Calculated properties

When Sc₅NiZn₄ (space group P4/mmm) is calculated with r²SCAN, the interband ε2 (3 eV) is 11 and the interband ε2 (5 eV) is 8.1.
When YAuAl₄ (space group Cmcm) is calculated with r²SCAN, the interband ε2 (3 eV) is 20 and the interband ε2 (5 eV) is 6.4.